First-principles data

- tetragonal TlInTe2 in I4/mcm: r²SCAN, of the electrons alone, at long wavelengths birefringence 0.184, optical index n 3.252
- Zn8Se7S in F-43m: r²SCANh, of the electrons alone, at long wavelengths birefringence 0.000, optical index n 2.435